1. Cs4IrO4 [C2/m]: r²SCAN mean on site force constant (Cs) 42 N/m, mean on site force constant (Ir) 480 N/m, mean on site force constant (O) 150 N/m
2. LiMnO(AsO4) [P-1]: r2SCAN+U mean on site force constant (Li) 45 N/m, mean on site force constant (Mn) 449 N/m, mean on site force constant (As) 731 N/m, mean on site force constant (O) 270 N/m
3. half-Heusler HfNiSi: r²SCAN mean on site force constant (Hf) 240 N/m, mean on site force constant (Ni) 190 N/m, mean on site force constant (Si) 164 N/m
4. trigonal YAgP₂Se₆ [P3̄1c, no. 163]: r2SCAN+rVV10 mean on site force constant (Ag) 13 N/m, mean on site force constant (Y) 128 N/m, mean on site force constant (P) 290 N/m, mean on site force constant (Se) 121 N/m
5. CsCl-type ZrRu: r²SCAN mean on site force constant (Zr) 188 N/m, mean on site force constant (Ru) 169 N/m
6. monoclinic AuAsO₄ [C2/c, no. 15]: r²SCAN mean on site force constant (Au) 494 N/m, mean on site force constant (As) 711 N/m, mean on site force constant (O) 283 N/m
7. rhombohedral Mn₃RhS₆ (manganese rhodium sulfide) [R3̄, no. 148]: r²SCAN mean on site force constant (Mn) 125 N/m, mean on site force constant (Rh) 169 N/m, mean on site force constant (S) 117 N/m
8. orthorhombic La(CN₂)F [Cmcm, no. 63]: r²SCAN mean on site force constant (La) 165 N/m, mean on site force constant (C) 899 N/m, mean on site force constant (N) 506 N/m, mean on site force constant (F) 54 N/m
9. Nb(S2)(P2S6) [Cmce]: r2SCAN+rVV10 mean on site force constant (Nb) 366 N/m, mean on site force constant (P) 376 N/m, mean on site force constant (S) 177 N/m
10. trigonal barium tetragermanate (BaGe₄O₉) [P321, no. 150]: r²SCAN mean on site force constant (Ba) 79 N/m, mean on site force constant (Ge) 538 N/m, mean on site force constant (O) 284 N/m
11. KVOF4 [P21/c]: r²SCAN mean on site force constant (K) 31 N/m, mean on site force constant (V) 752 N/m, mean on site force constant (O) 317 N/m, mean on site force constant (F) 145 N/m
12. alpha-iron tetraphosphide: r²SCAN mean on site force constant (Fe) 310 N/m, mean on site force constant (P) 247 N/m
13. tetragonal Ba₂CuScO₄ (barium copper scandium oxide) [P4/mmm, no. 123]: r²SCAN mean on site force constant (Ba) 98 N/m, mean on site force constant (Cu) 215 N/m, mean on site force constant (Sc) 258 N/m, mean on site force constant (O) 155 N/m
14. monoclinic Mn₅CrO₁₂ (manganese chromium oxide) [C2/m, no. 12]: r2SCAN+U+rVV10 mean on site force constant (Mn) 458 N/m, mean on site force constant (Cr) 389 N/m, mean on site force constant (O) 247 N/m
15. monoclinic PbCdOCl₂ [P2₁/c, no. 14]: r²SCAN mean on site force constant (Pb) 109 N/m, mean on site force constant (Cd) 119 N/m, mean on site force constant (O) 148 N/m, mean on site force constant (Cl) 52 N/m
16. orthorhombic BaAg₂TiO₄ (barium silver titanium oxide) [I222, no. 23]: r²SCAN mean on site force constant (Ag) 87 N/m, mean on site force constant (Ba) 75 N/m, mean on site force constant (Ti) 502 N/m, mean on site force constant (O) 162 N/m
17. cubic Ag₄(SO₄)Te [P2₁3, no. 198]: r²SCAN mean on site force constant (Ag) 63 N/m, mean on site force constant (Te) 105 N/m, mean on site force constant (S) 1113 N/m, mean on site force constant (O) 321 N/m
18. 1T-Gd₂CCl₂ [P3̄m1, no. 164]: r2SCAN+rVV10 mean on site force constant (Gd) 163 N/m, mean on site force constant (C) 115 N/m, mean on site force constant (Cl) 71 N/m
19. hexagonal Ca₆MnN₅ (calcium manganese nitride) [P6₃/mcm, no. 193]: r²SCAN mean on site force constant (Ca) 120 N/m, mean on site force constant (Mn) 470 N/m, mean on site force constant (N) 157 N/m
20. orthorhombic niobium oxytrifluoride (NbOF₃) [Cmcm, no. 63]: r2SCAN+rVV10 mean on site force constant (Nb) 623 N/m, mean on site force constant (O) 253 N/m, mean on site force constant (F) 151 N/m
21. orthorhombic SbAsTe₃ [Pnma, no. 62]: r2SCAN+rVV10 mean on site force constant (Sb) 83 N/m, mean on site force constant (As) 74 N/m, mean on site force constant (Te) 76 N/m
22. orthorhombic ScIn₂S₄ (scandium indium sulfide) [Imma, no. 74]: r²SCAN mean on site force constant (Sc) 110 N/m, mean on site force constant (In) 104 N/m, mean on site force constant (S) 93 N/m
23. BaPd(SeO3)2 [C2/c]: r²SCAN mean on site force constant (Ba) 82 N/m, mean on site force constant (Pd) 348 N/m, mean on site force constant (Se) 524 N/m, mean on site force constant (O) 227 N/m
24. tetragonal YRh₂B₂C [I4/mmm, no. 139]: r²SCAN mean on site force constant (Y) 81 N/m, mean on site force constant (Rh) 247 N/m, mean on site force constant (B) 224 N/m, mean on site force constant (C) 331 N/m
25. orthorhombic PtSnSe (platinum tin selenide) [Pca2₁, no. 29]: r²SCAN mean on site force constant (Pt) 206 N/m, mean on site force constant (Sn) 177 N/m, mean on site force constant (Se) 150 N/m
26. tetragonal Ag₃InGa₂Se₆ (silver indium gallium selenide) [I4̄, no. 82]: r2SCAN+rVV10 mean on site force constant (Ag) 50 N/m, mean on site force constant (In) 140 N/m, mean on site force constant (Ga) 151 N/m, mean on site force constant (Se) 131 N/m
27. tetragonal calcium molybdate (CaMoO₄) [I4₁/amd, no. 141]: r²SCAN mean on site force constant (Ca) 108 N/m, mean on site force constant (Mo) 992 N/m, mean on site force constant (O) 259 N/m
28. Sr2MnHfSe5 [Cmc21]: r2SCAN+rVV10 mean on site force constant (Sr) 69 N/m, mean on site force constant (Mn) 114 N/m, mean on site force constant (Hf) 131 N/m, mean on site force constant (Se) 102 N/m
29. TiTa3O6 [R-3]: r2SCAN+U mean on site force constant (Ti) 314 N/m, mean on site force constant (Ta) 432 N/m, mean on site force constant (O) 212 N/m
30. B2 ZrOs: r²SCAN mean on site force constant (Zr) 225 N/m, mean on site force constant (Os) 214 N/m
31. orthorhombic Ti₂GeSi₃ [Pmmn, no. 59]: r²SCAN mean on site force constant (Ti) 204 N/m, mean on site force constant (Ge) 175 N/m, mean on site force constant (Si) 151 N/m
32. monoclinic Sr₂YAg₅S₆ (strontium yttrium silver sulfide) [C2/m, no. 12]: r²SCAN mean on site force constant (Ag) 56 N/m, mean on site force constant (Sr) 65 N/m, mean on site force constant (Y) 112 N/m, mean on site force constant (S) 95 N/m